[r2SCAN meta-GGA] HfTaV4 [F-43m]: interband ε2 at 0.5 eV = 94, interband ε2 at 0.75 eV = 48, interband ε2 at 1 eV = 38, interband ε2 at 1.25 eV = 32, interband ε2 at 1.5 eV = 30, interband ε2 at 2 eV = 39
[r2SCAN meta-GGA] Hf4SiN2 [Cmcm]: interband ε2 at 3 eV = 11, interband ε2 at 5 eV = 8.0
[r2SCAN meta-GGA] Au1 Ni2 Se3 [P-3m1, trigonal]: interband ε2 at 3 eV = 11, interband ε2 at 5 eV = 5.6
[r2SCAN meta-GGA] Al2 Pd3 Pt4 [C2/m, monoclinic]: interband ε2 at 3 eV = 13, interband ε2 at 5 eV = 5.1